DFT results

NiCoO2 (nickel cobalt oxide) (R-3m), temperature: 300, grain: 20
functional: Boltzmann equation in r²SCAN+U
remark: without scattering by spins
r2SCAN+U BTE lattice thermal conductivity κ_lat at 300 K, averaged over x, y and z: 24.27 W/m-K
smallest principal value of the lattice thermal conductivity tensor at 300 K from the Boltzmann transport equation with r²SCAN+U: 23.00 W/m-K
lattice thermal conductivity anisotropy κ_max/κ_min at 300 K (r2SCAN+U, BTE): 1.16
r2SCAN+U direction-averaged lattice thermal conductivity κL for 20 nm grains at 300 K: 9.2 W/m-K